When BaSrAuSb in F-43m is calculated with r²SCAN+rVV10, the constant-volume heat capacity at 50 K is 67.6 J/(mol K), the constant-volume heat capacity at 100 K is 89.2 J/(mol K), the constant-volume heat capacity at 200 K is 96.8 J/(mol K), the constant-volume heat capacity at 298 K is 98.4 J/(mol K), the constant-volume heat capacity at 600 K is 99.6 J/(mol K) and the constant-volume heat capacity at 1000 K is 99.6 J/(mol K). We ran r²SCAN+U on BaSr3Co4O12 in P1 and found that its constant-volume heat capacity at 50 K is 74 J/(mol K), its constant-volume heat capacity at 100 K is 166 J/(mol K), its constant-volume heat capacity at 200 K is 306 J/(mol K), its constant-volume heat capacity at 298 K is 384 J/(mol K), its constant-volume heat capacity at 600 K is 464 J/(mol K) and its constant-volume heat capacity at 1000 K is 486 J/(mol K). When CaSn in Cmcm, orthorhombic is calculated with DFT-r2SCAN, the constant-volume heat capacity at 50 K is 20.8 J/(mol K), the constant-volume heat capacity at 100 K is 38.0 J/(mol K), the constant-volume heat capacity at 200 K is 46.4 J/(mol K), the constant-volume heat capacity at 298 K is 48.2 J/(mol K), the constant-volume heat capacity at 600 K is 49.4 J/(mol K) and the constant-volume heat capacity at 1000 K is 49.8 J/(mol K). When rubidium arsenate (Rb3AsO4) in Pnma, orthorhombic is calculated with DFT-r2SCAN, the constant-volume heat capacity at 50 K is 71.2 J/(mol K), the constant-volume heat capacity at 100 K is 112.8 J/(mol K), the constant-volume heat capacity at 200 K is 147.2 J/(mol K), the constant-volume heat capacity at 298 K is 165.6 J/(mol K), the constant-volume heat capacity at 600 K is 188.0 J/(mol K) and the constant-volume heat capacity at 1000 K is 195.2 J/(mol K). We ran DFT-r2SCAN on NbFe$_{6}$Ge$_{6}$ in P6/mmm, hexagonal and found that its constant-volume heat capacity at 50 K is 61 J/(mol K), its constant-volume heat capacity at 100 K is 181 J/(mol K), its constant-volume heat capacity at 200 K is 274 J/(mol K), its constant-volume heat capacity at 298 K is 300 J/(mol K), its constant-volume heat capacity at 600 K is 318 J/(mol K) and its constant-volume heat capacity at 1000 K is 322 J/(mol K). When orthorhombic antiperovskite Ba$_{3}$SiO is calculated with r²SCAN+rVV10, the constant-volume heat capacity at 50 K is 57.0 J/(mol K), the constant-volume heat capacity at 100 K is 92.0 J/(mol K), the constant-volume heat capacity at 200 K is 114.0 J/(mol K), the constant-volume heat capacity at 298 K is 119.5 J/(mol K), the constant-volume heat capacity at 600 K is 123.5 J/(mol K) and the constant-volume heat capacity at 1000 K is 124.0 J/(mol K). We ran r²SCAN+rVV10 on monoclinic As2Se3 in P21/c and found that its constant-volume heat capacity at 50 K is 49.5 J/(mol K), its constant-volume heat capacity at 100 K is 86.0 J/(mol K), its constant-volume heat capacity at 200 K is 111.5 J/(mol K), its constant-volume heat capacity at 298 K is 118.5 J/(mol K), its constant-volume heat capacity at 600 K is 123.0 J/(mol K) and its constant-volume heat capacity at 1000 K is 124.0 J/(mol K). In experiments on it, the heat capacity is 123 J/(mol K) (300 K, crystalline). We ran DFT-r2SCAN on Ba$_{2}$AuScO$_{4}$ in P4/mmm, tetragonal and found that its constant-volume heat capacity at 50 K is 53.6 J/(mol K), its constant-volume heat capacity at 100 K is 101.6 J/(mol K), its constant-volume heat capacity at 200 K is 149.6 J/(mol K), its constant-volume heat capacity at 298 K is 170.4 J/(mol K), its constant-volume heat capacity at 600 K is 190.4 J/(mol K) and its constant-volume heat capacity at 1000 K is 196.0 J/(mol K). We ran DFT-r2SCAN on Cs$_{2}$HgPb in Cmcm, orthorhombic and found that its constant-volume heat capacity at 50 K is 83.2 J/(mol K), its constant-volume heat capacity at 100 K is 94.8 J/(mol K), its constant-volume heat capacity at 200 K is 98.4 J/(mol K), its constant-volume heat capacity at 298 K is 99.2 J/(mol K), its constant-volume heat capacity at 600 K is 99.6 J/(mol K) and its constant-volume heat capacity at 1000 K is 99.6 J/(mol K). When SbF3 in Pnma is calculated with r²SCAN+rVV10, the constant-volume heat capacity at 50 K is 26.8 J/(mol K), the constant-volume heat capacity at 100 K is 50.4 J/(mol K), the constant-volume heat capacity at 200 K is 75.6 J/(mol K), the constant-volume heat capacity at 298 K is 86.4 J/(mol K), the constant-volume heat capacity at 600 K is 96.0 J/(mol K) and the constant-volume heat capacity at 1000 K is 98.4 J/(mol K). Measurements on SbF3 (Ama2) find a heat capacity of 90.2 J/(mol K) (298.15 K). When In6Se3S2 in R-3m is calculated with r²SCAN+rVV10, the constant-volume heat capacity at 50 K is 139 J/(mol K), the constant-volume heat capacity at 100 K is 220 J/(mol K), the constant-volume heat capacity at 200 K is 258 J/(mol K), the constant-volume heat capacity at 298 K is 267 J/(mol K), the constant-volume heat capacity at 600 K is 273 J/(mol K) and the constant-volume heat capacity at 1000 K is 274 J/(mol K). We ran DFT-r2SCAN on YSi$_{3}$N$_{5}$ in P2$_{1}$2$_{1}$2$_{1}$, orthorhombic and found that its constant-volume heat capacity at 50 K is 13.5 J/(mol K), its constant-volume heat capacity at 100 K is 42.3 J/(mol K), its constant-volume heat capacity at 200 K is 94.5 J/(mol K), its constant-volume heat capacity at 298 K is 133.2 J/(mol K), its constant-volume heat capacity at 600 K is 189.9 J/(mol K) and its constant-volume heat capacity at 1000 K is 210.6 J/(mol K).